First-principles data

When CsZr₂BTe₂ in #164 is calculated with r2SCAN+rVV10, the mean atomic volume is 25.5 Å^3/atom.

When ZrRh₃Si₂ in #12 is calculated with r2SCAN, the CIELAB lightness L* is 78, the CIELAB a* is -1, the CIE b* is 4 and the chroma in the CIE L*a*b* colour space is 4.

When Co₂Sn₁₃ in #2 is calculated with r2SCAN+rVV10, the net spin moment is 0.00 μB/atom.

When a gallium antisite on the selenium site (Ga_Se) in chalcopyrite AGSe in #122 (Δμ at the growth limit of lowest defect ΔH_f) is calculated with r2SCAN+rVV10 with HSE06 band edges (remark: further charges may be stable), the E_form (E_F at midgap) is 2.76 eV.

We ran r2SCAN on Tl₂ZnSnF₆ in #148 and found that its Tl-site V_zz is -0.74 ×10²¹ V/m², its asymmetry parameter of the electric field gradient at Tl is 0.00, its Zn-site V_zz is -0.29 ×10²¹ V/m², its asymmetry parameter of the electric field gradient at Zn is 0.00, its magnitude of e²qQ/h at the Zn site is 0.855 MHz and its highest nuclear quadrupole resonance frequency of zinc is 0.257 MHz.

We ran r2SCAN+rVV10 with HSE06 band edges on a selenium antisite on the germanium site (Se_Ge) in γ-Sr₂GeSe₄ (Δμ at the growth limit of lowest defect ΔH_f) and found that its E_form (E_F at midgap) is 1.87 eV.

When Li2ScPuO6 in R3 is calculated with r2SCAN, the m_e* is 12.00 m₀.

We ran PBEsol on the (010) surface of Ag2GeTe3 in Cmc21 (7.6 Å film) and found that its surface energy is 0.18 J/m2.

When ScFeRu₂C in #123 is calculated with r2SCAN, the ε″ (interband, 0.5 eV) is 39, the ε″ (interband, 0.75 eV) is 36, the ε″ (interband, 1 eV) is 26, the ε″ (interband, 1.25 eV) is 25, the ε″ (interband, 1.5 eV) is 22 and the ε″ (interband, 2 eV) is 22.

We ran HSE06 on AlNbN₂ in #194 and found that its computed minimum vertical gap between the valence and conduction bands is 1.99 eV.

When TlSr₂MoReTcO₁₂ in #15 is calculated with r2SCAN, the shear modulus is 22 GPa and the E-modulus is 57 GPa.

We ran r2SCAN+U on YCuMnO₄ in #10 and found that its mean atomic volume is 12.3 Å^3/atom.

We ran r2SCAN with spin–orbit coupling on Ag₃SnP₇ in #11 (remark: The undoped crystal's own electrons and holes change the coefficient by 10 μV/K or more up to 10¹⁸ per cm³ at 600 K and up to 10¹⁹ at 900 K, and the second set's often at heavier doping and lower temperature too. Those values hang on the gap, and on giving electrons and holes the same relaxation time. r2SCAN usually makes a gap too narrow. HSE06 gives these bands a gap of 1.09 eV) and found that its Seebeck coefficient α (undoped, direction of maximum σ, T = 600 K) is 142 uV/K, its Seebeck coefficient α (undoped, direction of maximum σ, T = 900 K) is 123 uV/K, its Seebeck coeff. (intrinsic, 2nd most conductive direction, 600 K) is -534 uV/K, its Seebeck coeff. (intrinsic, 2nd most conductive direction, 900 K) is -354 uV/K, its intrinsic S at T = 600 K along the principal axis with the smallest σ is -30 uV/K and its intrinsic S at T = 900 K along the principal axis with the smallest σ is -54 uV/K.

We ran r2SCAN on Na₂Cr₂TiSe₆ in #12 and found that its computed bandgap energy is 0.66 eV.

We ran r2SCAN on Bi₂InRhO₆ in #14 and found that its magnitude of e²qQ/h at the In site is 132 MHz, its highest nuclear quadrupole resonance frequency of indium is 21.2 MHz, its Rh-site V_zz is 2.08 ×10²¹ V/m² and its asymmetry parameter of the electric field gradient at Rh is 0.33.

We ran MACE-MPA-0 (machine-learned potential) on Ti₂PdAg in #225 and found that its heat of formation is -0.15 eV per atom.

When MnIr₅ in #8 is calculated with r2SCAN, the largest local spin moment inside an integration sphere is 3.60 Bohr magnetons.

When Cs₃BiSe₃ in #198 is calculated with r2SCAN+rVV10, the mass density is 4.79 g/cc, the formation energy with respect to competing phases is -57 meV/atom and the E_coh per atom is 3.01 eV per atom.

When Sc₂MgRu in #123 is calculated with r2SCAN, the heat of formation is -0.42 eV per atom.

We ran r2SCAN+D3(BJ) on a 2D sheet of ZrBrCl in #160 (2L) and found that its cleaving energy is 0.32 J/m2.

We ran r2SCAN+rVV10 on Y₂SnAs in #63 and found that its Sn-site V_zz is -17.0 ×10²¹ V/m², its asymmetry parameter of the electric field gradient at Sn is 0.59, its As-site V_zz is -6.15 ×10²¹ V/m², its asymmetry parameter of the electric field gradient at As is 0.06, its magnitude of e²qQ/h at the As site is 46.3 MHz and its highest nuclear quadrupole resonance frequency of arsenic is 23.1 MHz.

We ran r2SCAN+U shifted to the HSE06 gap on YbMnF₅ in #15 and found that its refractive index n_b at 589 nm is 1.58, its n (E ∥ c, λ = 589 nm) is 1.83 and its refractive index n at 589 nm for polarisation normal to (100) is 3.88.

We ran r2SCAN on Zn₄Ga₂Al₃ in #156 and found that its distance between the nearest zinc and gallium atoms is 2.59 Å, its d_NN(Zn–Zn) is 2.71 Å, its distance between the nearest zinc and aluminum atoms is 2.77 Å, its d_NN(Al–Al) is 2.81 Å and its d_NN(Ga–Ga) is 2.81 Å.

We ran r2SCAN on G-phase Zr₆Co₁₆Ge₇ and found that its vibrational free energy F_vib at T = 50 K is 37 meV/atom, its vibrational free energy F_vib at T = 100 K is 35 meV/atom, its vibrational free energy F_vib at T = 200 K is 21 meV/atom, its vibrational free energy F_vib at T = 298 K is -3 meV/atom, its vibrational free energy F_vib at T = 600 K is -120 meV/atom and its vibrational free energy F_vib at T = 1000 K is -333 meV/atom.